Within r2SCAN+U, Mg24CrV5O30 in C2/m is found to have a total spin moment of 0.00 μB/formula unit.